Computed values

compound  space group  functional  volume [Å³/atom]
GaPdCa  Pbcm  DFT (r2SCAN)  20.4
Cu4AgNi  P-3m1  DFT (PBEsol)  12.2